BiSbSe₂Te in Cm
functional: PET-MAD-S 1.6+D3(BJ) (machine-learned potential)
cell volume V (10 atoms): 297.3 Å³
volume per atom: 29.73 Å³

Au₂LiCsF₈ in Imm2
functional: r²SCAN
unit-cell volume: 425.3 Å³
number of atoms in the cell: 24

In₂CaSi₂ in P-3m1
functional: PBEsol
unit cell volume (Z = 1): 118.4 Å³

GaRaLiF₆ in P312
functional: r²SCAN
unit cell volume: 136.0 Å³
number of formula units Z: 1

RbBr₂Cl₄ in I-42d
functional: r²SCAN+rVV10
unit-cell volume: 842.8 Å³
number of atoms in the cell: 28

Al₃Au₄ in I4/mmm
functional: optB88-vdW
unit cell volume: 243.1 Å³
number of atoms in the cell: 14

Cd₂SSe in P3m1
functional: PBE
unit cell volume: 111.7 Å³
number of atoms in the cell: 4

TiAl₂SrO₆ in R32
functional: rigid-ion Morse (force field)
volume of the unit cell (hexagonal axes): 317.1 Å³
number of formula units Z: 3
volume per atom: 10.57 Å³

WS₂ in R-3m
functional: rVV10
unit cell volume (hexagonal axes): 166.9 Å³
number of formula units Z: 3

ZnCdO₂ in Cm
functional: PBE
unit cell volume: 350.0 Å³
number of atoms in the cell: 24

Sc3Ru2Cu in P4/mmm
functional: r²SCAN
conventional cell volume (Z = 1): 99.14 Å³

H4CuO2Cl2 in C2/m
functional: r²SCAN
remark: not the ground state; doubtful
unit cell volume (Z = 2): 220.6 Å³